Computed values

## Al0.633Ru0.367As in F-43m, substitutionally disordered alloy
r2SCAN meta-GGA results
E_mix: 160.3 meV/atom
regular-solution coefficient of the mixing energy: 1.381 eV per shared site
spin magnetisation per atom: 0.00 μ_B/atom
volumetric mass density: 4.87 g/cm^3
volume in excess of the Vegard's law prediction: 0.9 %

## Br2Cl6I3Sb in P-1
HSE06 hybrid DFT results
theoretical direct band gap: 1.84 eV

## Zr2Ir2Ga in C2/c
r2SCAN meta-GGA results
unscreened free-electron (Drude) plasma energy: 3.26 eV
minimum unscreened plasma energy over polarizations: 2.45 eV
lowest plasmon frequency: 15.50 eV
α_s (opaque sample): 43 %
daylight transmission at 10 nm thickness: 23 %
width of the photon-energy range with hyperbolic dispersion: 0.00 eV

## ZrPtPdIn in F-43m, neutral Pt-on-In antisite, 32-atom cell
r2SCAN meta-GGA results
density of states within about 0.4 eV of the Fermi energy: 0.540 states/eV per atom